{"formula": "Pt9Cu2Ag", "sg": "P4/mmm, #123", "xc": "r²SCAN", "B0 [GPa]": 237}
{"formula": "Ag2CuAl4", "sg": "P4/mmm, #123", "xc": "HSE12", "average DOS within approximately ±0.2 eV of the Fermi level [states/eV per atom]": 0.213}
{"formula": "dibarium trisilicate", "sg": "P21, #4", "xc": "r²SCAN", "band gap pressure coefficient [meV/GPa]": 62.4, "calculated slope of Eg versus the natural logarithm of volume [eV]": -3.89, "calculated derivative of the smallest direct gap with respect to ln V [eV]": -3.89, "bulk modulus −V(∂P/∂V) [GPa]": 62.3}
{"formula": "Ag2GaAlSe4", "sg": "I-4, #82", "case": "Ni-on-Ga substitution (Ni_{Ga}), growth conditions most conducive to defect formation", "xc": "r2SCAN+rVV10 with HSE06 band edges", "defect formation energy at mid-gap [eV]": 0.75}